Computed values

With r2SCAN, we obtain for Sc$_8$RuAg$_2$ (space group C2/m, No. 12) a density of 4.73 g/cm³, an energy above competing phases of 105 meV/atom, a cohesive energy of 4.19 eV/atom and a states at Fermi level of 0.98 per eV per atom.